Simulation summary

rhombohedral Zr2PS2 [R-3m] was studied in r2SCAN+rVV10, where its L* equals 58, its CIE 1976 a* coordinate equals 13, its CIELAB yellow-blue coordinate b* equals -6 and its chroma (C*ab) equals 14.